GdNdPb9 (space group Pmmn) was studied in PBE+U, where its unit cell volume equals 721.8 Å³, its number of atoms in the cell equals 22 and its volume per atom equals 32.81 Å³.

Al3Co4Ni2Pt2Si (space group Fmm2) was studied in PBEsol, where its unit cell volume (48 atoms) equals 650.6 Å³.

Within PBEsol, Fe3Ni5 (space group R-3m) is found to have a unit cell volume (hexagonal axes, 24 atoms) of 256.1 Å³ and a volume per atom of 10.67 Å³.

Within r2SCAN+rVV10, KPr3Se4 (space group P63/mmc) is found to have a unit cell volume of 463.2 Å³ and a number of atoms in the cell of 16.

InNi6Pd8 (space group Fmmm) was studied in r2SCAN, where its unit cell volume equals 811.8 Å³ and its number of formula units Z equals 4.

Rb3CeY2O6 (space group C2/m) was studied in r2SCAN+U, where its unit cell volume (24 atoms) equals 426.2 Å³.

Ti2AlC MAX phase (space group P63/mmc) was studied in r2SCAN, where its unit cell volume equals 111.1 Å³, its number of atoms in the cell equals 8 and its volume per atom equals 13.88 Å³.

Within LDA, MnPt (space group Pmma) (remark: not the ground state; doubtful: it relaxed to a cell whose proportions differ from the given one's by over 8%) is found to have a unit cell volume of 49.95 Å³, a number of atoms in the cell of 4 and a volume per atom of 12.49 Å³.

Within rev-vdW-DF2, S4SbV (space group P-6m2) is found to have a unit cell volume (6 atoms) of 119.6 Å³.

Within r2SCAN, Ba3Zr2O6 (space group I4/mmm) is found to have a unit cell volume (22 atoms) of 385.0 Å³ and a volume per atom of 17.50 Å³.

Within HSE06, Se2TeZn3 (space group Cc) is found to have a unit cell volume (24 atoms) of 600.0 Å³.

F3Mn (space group P6/m) was studied in r2SCAN+U+rVV10, where its unit cell volume (Z = 3) equals 185.9 Å³ and its volume per atom equals 15.49 Å³.

Al3BIn2N6 (space group Cm) was studied in SevenNet-0 (machine-learned potential), where its unit cell volume equals 272.3 Å³, its number of atoms in the cell equals 24 and its volume per atom equals 11.34 Å³.

Cd3MgSe4 (space group P3m1) was studied in PET-OMat-S (machine-learned potential), where its unit cell volume equals 233.2 Å³ and its number of formula units Z equals 1.

Within HSE06, TaIrRhAl (space group I-4m2) is found to have a unit cell volume of 117.9 Å³, a number of formula units Z of 2 and a volume per atom of 14.73 Å³.

Within PBE0, Br2CdCl2Na2 (space group I4/mmm) is found to have a unit cell volume of 410.5 Å³, a number of formula units Z of 2 and a volume per atom of 29.32 Å³.